Q: What does r²SCAN give for LaAu₄ (I4/mmm, #139)?
A: The principal EFG component V_zz at the La site is -12.3 ×10²¹ V/m², the asymmetry parameter of the electric field gradient at La is 0.00, the absolute value of the nuclear quadrupole coupling constant of lanthanum is 61.3 MHz and the La NQR frequency ν_NQR (highest line) is 13.1 MHz.

Q: What does EAM (force field) give for Zr5Ta (P-62m)?
A: The modulus of rigidity (Hill average) is 30.34 GPa, the VRH-averaged elastic modulus E is 82.90 GPa, the elastic constant C11 is 139.7 GPa, the elastic constant C12 is 91.93 GPa, the elastic constant C13 is 71.15 GPa and the elastic constant C33 is 184.2 GPa.

Q: What does r²SCAN give for monoclinic strontium dicarbide?
A: The stiffness coefficient c46 is 19.5 GPa.

Q: What does PET-OMat-S (machine-learned potential) give for WHf₃O₈ (Immm, #71)?
A: The volume is 12.6 A^3/atom.

Task: estimate the r²SCAN result for VSn (P6/mmm, #191).
Answer: volume scaling exponent of the magnetic moment 2.70 and bulk modulus B 83.7 GPa

Q: What does r²SCAN give for YbAl₂Si₂O₈ (P-3c1, #165)?
A: The σ_abs/V for a small spherical nanoparticle in water at λ = 400–700 nm is 2.2 μm²/μm³ and the σ_abs/V for a small spherical nanoparticle in water at λ = 700–1350 nm is 0.15 μm²/μm³.

Task: estimate the r²SCAN result for Ca₃Zn₁₁ (Immm, #71).
Answer: L* value 86, colour parameter a* 1, colour coordinate b* 2 and CIELAB chroma C* 2

Task: estimate the r2SCAN+rVV10 result for LiSc2I6 (P-1).
Answer: electron effective mass along a direction 15° from the reciprocal axis c* 1.1 mₑ, electron effective mass m_e* at 20° to [1−10] 1.9 mₑ and electron effective mass at 18° from the a axis 3.5 mₑ

Task: estimate the PBE0 result for a substitutional P impurity at the Si site paired with a vacancy on the Hf sublattice in zircon-type hafnium orthosilicate (remark: P_Si–v_Hf(-5) may not be converged; P_Si–v_Hf can rearrange into a lower defect; v_Hf(-4) may not be converged).
Answer: pair binding energy (P_Si′ + V_Hf′′′′ ⇌ (P_Si-V_Hf)′′′′′, > 0 is attractive) 0.08 eV

Task: estimate the DD-r2SCANH with spin-orbit coupling result for Rb₂SeCl₄ (P4/mmm, #123).
Answer: DD-r2SCANH minimum direct gap minus fundamental gap 0.02 eV

Task: estimate the r²SCAN result for Ti2ZnGa3 (Cmmm).
Answer: absolute value of the nuclear quadrupole coupling constant of zinc 12.1 MHz and Zn NQR frequency ν_NQR (highest line) 3.58 MHz

Q: What does r²SCAN give for YNi5Ge2 (Immm)?
A: The electron occupation of the 4p subshell per germanium atom is 3.2 and the occupied Ge 4p band center relative to the Fermi level is -4.15 eV.

Task: estimate the r2SCAN+rVV10 result for Au₃F₈ (P2₁/c, #14).
Answer: nearest-neighbour Au–F distance 1.91 angstrom

Task: estimate the r2SCAN+rVV10 result for ordered HfSe₁.₅S₁.₅ (Pm, #6).
Answer: formation energy per atom -1.25 eV atom⁻¹

Task: estimate the HISS result for Mo₃Ni (Pm-3n, #223) (in the unit cell of Ta₃Ni).
Answer: calculated band gap 0.00 eV

Q: What does r2SCAN+rVV10 give for C₄H₁₂ORe (C2/c, #15)?
A: The average QTAIM atomic volume of Re is 14.0 Å^3, the average QTAIM atomic volume of H is 6.3 Å^3, the average QTAIM atomic volume of C is 11.6 Å^3 and the average QTAIM atomic volume of O is 18.8 Å^3.